According to r²SCAN, dinickel germanide (P2₁/m, no. 11) has a magnetic moment of 0.00 μB/formula unit. At the GGA-PBE level, Cr₂Te₆W (P2₁/m, no. 11) shows a net magnetic moment of 0.00 μB per formula unit. At the r2SCAN+rVV10 level, CoMo₃ (Immm, no. 71) (remark: another spin order may be lower) shows a total moment μ_tot of 2.12 μB per formula unit. According to optB86b-vdW, verbeekite (palladium diselenide) has a total moment μ_tot of 0.00 μB per formula unit. At the r²SCAN level, YTiNb (P21/m) shows a net magnetic moment of 0.07 μB/formula unit. At the r²SCAN level, calcium manganite (R3̄c, no. 167) shows a total spin moment of 0.00 μB per formula unit. At the r2SCANh level, Cl₆Li₂Tc (P3̄1m, no. 162) shows a total spin moment of 0.00 μB/formula unit. At the r2SCAN+U level, Ge₂NiO₇Si (P2₁, no. 4) (remark: the magnetic order is undecided) shows a total spin moment of 2.00 μB per formula unit.